Calculated properties

formula  symmetry  theory  result
trigonal Mg2Ti5N4  P-3m1, no. 164  r²SCAN  volume of the unit cell (Z = 1) 135.2 Å³
monoclinic C12H6N2O2S2  P2_1/c, no. 14  r2SCAN+rVV10  volume of the unit cell 532.8 Å³; number of formula units Z 2
GeTe  P4/m  vdW-DF3-opt2  conventional cell volume 498.4 Å³; number of formula units Z 8
fergusonite lanthanum orthoniobate  -  r²SCAN  conventional cell volume 335.8 Å³; number of formula units Z 4
V3NbC3Si  Immm  PET-OMAD-S (machine-learned potential)  unit cell volume (Z = 2) 173.1 Å³
TiSb2  I4/mcm  r²SCAN  volume of the unit cell (12 atoms) 260.2 Å³
BaSr2Ca2Mg  I-4m2  r²SCAN  unit-cell volume (24 atoms) 1130 Å³
GePb3  P-4m2  PET-MAD-S 1.6 (machine-learned potential)  cell volume V 146.5 Å³; number of formula units Z 1
trigonal Ga3AlP2Sb2  P3m1, no. 156  r2SCAN+SOC  volume of the unit cell 195.4 Å³; number of atoms in the cell 8
SnSe  P63mc  r²SCAN  unit cell volume 137.1 Å³; number of atoms in the cell 4
orthorhombic strontium dioxide  Immm, no. 71  SevenNet-0 (machine-learned potential)  cell volume V (Z = 2) 92.72 Å³
rhombohedral HfPt2S6  R-3, no. 148  vdW-DF3-opt1  unit cell volume (hexagonal axes, 27 atoms) 537.8 Å³
NbNi4  I4/m  MACE-MPA-0 (machine-learned potential)  conventional cell volume (10 atoms) 122.1 Å³
tetragonal Ti5MoSb2  P-4m2, no. 115  r²SCAN  unit cell volume 139.1 Å³; number of formula units Z 1; volume per atom 17.39 Å³
monoclinic AgZn6AlTe2S6  Cm, no. 8  r²SCAN  volume of the unit cell (Z = 2) 705.0 Å³
rhombohedral NaNCO  R-3, no. 148  PBEsol  volume of the unit cell (hexagonal axes) 1305 Å³; number of atoms in the cell 72; volume per atom 18.12 Å³
PbBiTe4  P-3m1  r2SCAN+rVV10  unit cell volume 412.9 Å³; number of formula units Z 2
tetragonal In2AuAlSb4  P-4m2, no. 115  vdW-DF-cx  volume of the conventional unit cell (8 atoms) 260.7 Å³
hexagonal IrIn2  P-62m, no. 189  r²SCAN  unit-cell volume 174.2 Å³; number of formula units Z 3
tetragonal CsMnBi  P4/nmm, no. 129  r²SCAN  cell volume 219.3 Å³; number of formula units Z 2
HfZrNi2Au2Al2  P3m1  PET-OMat-S (machine-learned potential)  unit cell volume 133.1 Å³; number of formula units Z 1
kieserite-type MgSeO4·H2O  C2/c  PBEsol  volume of the conventional unit cell 387.0 Å³; number of atoms in the cell 36
monoclinic TaNbCN  Pm, no. 6  PBE  unit cell volume 109.7 Å³; number of formula units Z 2
orthorhombic Al2NbB4  Immm, no. 71  r²SCAN  unit-cell volume 134.1 Å³; number of formula units Z 2
Ag5Zn2Ga5  C2/m  r²SCAN  unit cell volume 420.0 Å³; number of atoms in the cell 24; volume per atom 17.50 Å³
orthorhombic LiNiGe  Pnma, no. 62  r²SCAN  unit cell volume (12 atoms) 168.7 Å³; volume per atom 14.06 Å³
cubic MnTl12  Im-3, no. 204  r²SCAN  unit cell volume (Z = 2) 755.1 Å³
rhombohedral HGaO2  R3m, no. 160  PBEsol  unit cell volume (hexagonal axes) 103.8 Å³; number of formula units Z 3; volume per atom 8.650 Å³
rhombohedral Y2ScInN4  R3m, no. 160  MACE-MPA-0 (machine-learned potential)  volume of the unit cell (hexagonal axes) 324.7 Å³; number of formula units Z 3
orthorhombic B3As2Sb  Imm2, no. 44  PBEsol  volume of the conventional unit cell 178.6 Å³; number of formula units Z 2; volume per atom 14.88 Å³
tetragonal La3ZnCd2  P4/mmm, no. 123  PET-MAD-S 1.6 (machine-learned potential)  unit cell volume 172.2 Å³; number of atoms in the cell 6
simple cubic elemental tin  -  PBEsol  unit cell volume (1 atom) 28.03 Å³